Formula & Symmetry & System & Method & Remark & Result \\
\hline
AgBi$_3$O$_2$(PO$_4$)$_2$ & P1 & Sn$_{\mathrm{Bi}}$, at (0.18, 0.59, 0.07), Wyckoff 1a & r²SCAN with HSE06 band edges & - & no-phonon line energy for electron trapping by the defect in charge state 0 2.38 eV; Franck–Condon relaxation energy on electron trapping by the 0 charge state 1.11 eV; mean phonon energy ħω for electron capture at q = 0 58 meV; Huang–Rhys factor (lower bound) for electron capture in the 0 charge state 19.2; classical barrier for nonradiative electron capture in the 0 charge state 0.37 eV; emission maximum assuming radiative electron capture by a center of charge 0 1.28 eV \\
Hf$_{0.54}$Ti$_{0.22}$Ta$_{0.13}$Zr$_{0.11}$O$_{2.065}$ glass & - & - & r²SCAN+rVV10 & a learned potential made the glass & density d 7.81 g/cc \\
ordered Cd$_{0.25}$Mg$_{0.75}$Te & Pmm2 & - & HSE06+BSE & - & median ħω of optical transitions 4.404 eV \\
Co$_4$AlGe$_3$ & R3 & - & r²SCAN & - & main component V$_{zz}$ of the EFG tensor at Al -1.84 ×10²¹ V/m²; Al quadrupolar asymmetry parameter η$_Q$ 0.00; magnitude of C$_Q$(Al) 6.53 MHz; highest-frequency Al NQR line 1.96 MHz; main component V$_{zz}$ of the EFG tensor at Ge -7.53 ×10²¹ V/m²; Ge quadrupolar asymmetry parameter η$_Q$ 0.26 \\
Ca2YAg2Al7 & R-3m & - & r²SCAN & - & imaginary part of the interband dielectric function at 0.5 eV 78; imaginary part of the interband dielectric function at 0.75 eV 40; imaginary part of the interband dielectric function at 1 eV 27; imaginary part of the interband dielectric function at 1.25 eV 25; imaginary part of the interband dielectric function at 1.5 eV 24; imaginary part of the interband dielectric function at 2 eV 23 \\
LiSr2(CN2)Br3 & Fd-3m & - & r²SCAN & - & atomic volume 22 Å³ per atom \\
TiPdCu$_2$ & Pmmn & - & r²SCAN & - & magnetic moment per atom 0.0 Bohr magnetons per atom \\
YTa$_7$Se$_4$ & Imm2 & well-separated dopants & PET-OMAD-S (machine-learned potential) & doubtful: it includes the strain energy of another functional's geometry & pair binding energy (negative = bound) -2.664 eV \\
InGeS$_3$ & P$\bar{3}$1m & free holes & HSE06 + SOC & - & largest ratio of power factor to scattering time at 300 K 16 ×10¹⁰ W/(m K² s); largest ratio of power factor to scattering time at 600 K 32 ×10¹⁰ W/(m K² s); largest ratio of power factor to scattering time at 900 K 42 ×10¹⁰ W/(m K² s) \\
SiS & Cmc2$_1$ & - & HSE06 + SOC & - & intrinsic carrier concentration n$_i$ at T = 600 K 1.4e+16 per cm³; intrinsic carrier concentration n$_i$ at T = 900 K 3.8e+17 per cm³ \\
NOF & P2$_1$2$_1$2$_1$ & at 4.5 gigapascals & PET-OMat-S+D3(BJ) (machine-learned potential) & doubtful: it relaxed to a cell whose proportions differ from the given one's by over 8% & lowest optical phonon frequency at Γ (imaginary shown as negative) 64.05 cm-1 \\
glassy Co$_{0.73}$Nb$_{0.16}$Si$_{0.11}$ & - & - & r²SCAN & a learned potential made the glass & constant-volume specific heat (harmonic approximation, 100 K) 0.220 J/(g K); constant-volume specific heat (harmonic approximation, 150 K) 0.298 J/(g K); constant-volume specific heat (harmonic approximation, 200 K) 0.338 J/(g K); constant-volume specific heat (harmonic approximation, 250 K) 0.361 J/(g K); constant-volume specific heat (harmonic approximation, 300 K) 0.374 J/(g K); constant-volume specific heat (harmonic approximation, 400 K) 0.389 J/(g K) \\
MgHg3RhNi & C2/m & at 12 GPa & HSE06 & - & lowest optical phonon frequency at Γ (imaginary shown as negative) -26.92 cm-1 \\
RbAg$_2$F$_7$ & C2/c & - & r²SCAN + SOC & - & valence-band spin splitting 0.00 meV; valence-band spin-splitting coefficient α 0.00 eV Å; spin splitting Δ$_{CB}$ 0.00 meV; conduction-band spin-splitting coefficient α 0.00 eV Å \\
RbNbOBr$_4$ & C2 & at 300 kelvin & r²SCAN+rVV10 & - & cubic anharmonic force as a percentage of the harmonic force at classical thermal displacements 20; percentage of the inverse lifetime of heat-carrying phonons due to four-phonon collisions 19; wave-like tunneling share of κ$_L$ in percent 8 \\
LaBiRu$_2$O$_7$ & Imma & - & r²SCAN & - & Ru–O nearest-neighbor distance 2.00 Å; Bi–O nearest-neighbor distance 2.23 Å; La–O nearest-neighbor distance 2.28 Å \\
MgIn2SnAs4 & I-42m & Sn on In's site, in the growth that favours it most & r²SCAN+rVV10 with HSE06 band edges & - & E$_{form}$ (E$_F$ at midgap) -0.16 eV \\
Ba2Sb & I4/mmm & (110) surface & r²SCAN+rVV10 & perhaps lowered by a distortion & E$_{surf}$ 0.4 J m⁻² \\
M′-fergusonite-structured YTaO$_4$($\bar{1}$11) with a Ni(001) overlayer & - & - & r²SCAN+rVV10 & this method failed a lab check: a work of adhesion's change between two substrates & ideal work of separation 1.41 J m⁻²; work of adhesion (limited to the metal's work of cohesion) 1.41 J m⁻²; contact angle θ 121 deg \\
Li$_4$Fe$_3$CrO$_8$ & C222 & - & r²SCAN+U & the magnetic order is undecided & maximum local magnetic moment 3.99 Bohr magnetons; saturation magnetisation μ_0M_s 0.16 T; energy of the lowest non-ferromagnetic order relative to the ferromagnetic state -96 meV per magnetic atom \\
Ru6PtNi2 & P-3m1 & - & GGA-PBEsol & - & ρ$_{calc}$ 12.99 g/cc; mean nearest-neighbour distance 2.590 Å; unit-cell edge length a 2.655 Å; lattice constant c 19.24 Å; average distance from the Ru site to its 12 nearest neighbors 2.637 Å \\
Pd$_3$Te$_2$ & Cmcm & - & r²SCAN & - & N_4d(E$_F$) of Pd in states/(eV·Pd atom) 0.39; N_5s(E$_F$) of Te in states/(eV·Te atom) 0.045; N_5p(E$_F$) of Te in states/(eV·Te atom) 0.61 \\
KNa$_2$LaCl$_6$ & R3 & Li$_{\mathrm{Na}}$ (site 1 of 2), on 1 of 6 sublattice sites & HSE06 & doubtful: it includes the strain energy of another functional's geometry & ΔE$_{sub}$ 0.1 eV \\
Mn$_2$Fe$_5$Co & R3m & - & GGA-PBEsol & - & unit-cell edge length a 2.417 Å; lattice constant c 47.38 Å; ρ$_{calc}$ 9.315 g/cc; mean nearest-neighbour distance 2.397 Å; separation of the closest pair of atoms 2.384 Å \\